DFT results

Q: What does LDA give for RbTaSI4 (space group C2)?
A: The volume of the unit cell (Z = 2) is 474.6 Å³ and the volume per atom is 33.90 Å³.

Task: estimate the r2SCAN result for Ni3InSn5 (space group C2/m).
Answer: volume of the conventional unit cell 784.8 Å³ and number of formula units Z 4

Q: What does r2SCAN give for Sr2GaP2O8F2 (space group P21/c)?
A: The cell volume V (60 atoms) is 768.1 Å³.

Q: What does r2SCAN give for MgRh3B (space group Imm2)?
A: The unit cell volume (10 atoms) is 131.8 Å³ and the volume per atom is 13.18 Å³.

Task: estimate the SevenNet-l3i5 (machine-learned potential) result for Au2In (space group P63/mmc).
Answer: volume of the unit cell (Z = 2) 118.0 Å³

Q: What does r2SCAN give for PaO2Br (space group Cmcm)?
A: The unit cell volume (Z = 4) is 354.2 Å³.

Q: What does r2SCAN give for WNiP2 (space group Pmn21)?
A: The conventional cell volume (Z = 2) is 109.0 Å³ and the volume per atom is 13.63 Å³.

Q: What does r2SCAN+rVV10 give for Cs2CeAg2Se4 (space group C2/m)?
A: The unit-cell volume (18 atoms) is 535.1 Å³.